First-principles data

[r²SCAN+DMFT at 600 K with no U on the anions] Ni7GeO12 (R3), double counting: following, bands: r2scan, kelvin: 600, wavelength: 633: DMFT-calculated reflectivity R at λ = 633 nm = 32 %, α_DMFT(λ = 633 nm) = 26.0 per μm, photon energy at which an insulator's DMFT absorption coefficient reaches 5 μm⁻¹ = 0.8 eV, share of incident solar energy absorbed by a 200 nm thin film in DMFT = 90 %